Computed values

At the r²SCAN level, MoZn$_4$N$_4$ (space group P2$_1$) shows a density ρ of 6.01 g/cc.
According to r²SCAN, InZr$_2$N MAX phase has an abs(C$_Q$) for In of 453 MHz, a highest nuclear quadrupole resonance frequency of indium of 75.5 MHz, a principal component of the electric field gradient at the nitrogen site of -0.13 ×10²¹ V/m², an EFG asymmetry parameter η at the N site of 0.00, an abs(C$_Q$) for N of 0.062 MHz and a highest nuclear quadrupole resonance frequency of nitrogen of 0.047 MHz.
According to r²SCAN, Y$_2$Sr$_2$Si$_2$O (space group I4/mmm) has a 4d-projected local density of states at the Fermi level per eV per strontium atom of 0.031, a 4d-projected local density of states at the Fermi level per eV per yttrium atom of 0.066, a 3p-projected local density of states at the Fermi level per eV per silicon atom of 0.18 and a 2p-projected local density of states at the Fermi level per eV per oxygen atom of 0.013.
According to r²SCAN, ZnAu$_2$Hf (space group Fm$\bar{3}$m) has an interband ε$_2$ at 0.5 eV of 25, an interband ε$_2$ at 0.75 eV of 31, an interband ε$_2$ at 1 eV of 29, an interband ε$_2$ at 1.25 eV of 24, an interband ε$_2$ at 1.5 eV of 20 and an interband ε$_2$ at 2 eV of 10.